Task: estimate the r2SCAN+rVV10 result for Fm-3m Pt(100)/Cmcm ZrSi2(021), lattice match 2.
Answer: work of separation 4.86 J m-2, minimum interfacial distance 2.22 angstrom and contact potential difference 0.959 eV

Task: estimate the r2SCAN+rVV10 result for Fm-3m ErAs(100)/Fm-3m HfN(100).
Answer: work of separation 1.31 J m-2, minimum interfacial distance 2.80 angstrom and contact potential difference 1.92 eV